Calculations on Tc3NiPd2 (space group P63/mmc) with DFT (r2SCAN) yield a volume of the unit cell (Z = 4) of 330.5 Å³. With PBE0, we obtain for trirutile nickel tantalate a volume of the conventional unit cell (18 atoms) of 203.6 Å³ and a volume per atom of 11.31 Å³. With r²SCAN+rVV10, we obtain for Ac2SnTe4Se3 (space group Cmcm) a volume of the conventional unit cell of 1228 Å³, a number of formula units Z of 4 and a volume per atom of 30.71 Å³. With DFT (PBEsol), we obtain for MgCdC2N4 (space group R-3m) a cell volume (hexagonal axes, 24 atoms) of 287.9 Å³. With MS0, we obtain for InAl5P4As2 (space group P3m1) a unit-cell volume of 266.2 Å³, a number of formula units Z of 1 and a volume per atom of 22.19 Å³. With MACE-MPA-0 (machine-learned potential), we obtain for CoMoSi4 (space group Cmme) a unit-cell volume (24 atoms) of 304.9 Å³. With RPBE, we obtain for Nb2CAs MAX phase (space group P63/mmc) a cell volume V (8 atoms) of 117.2 Å³ and a volume per atom of 14.65 Å³. Calculations on Zn4Te3Se (space group P-43m) with hybrid DFT (HSE06) yield a conventional cell volume of 220.1 Å³, a number of formula units Z of 1 and a volume per atom of 27.51 Å³.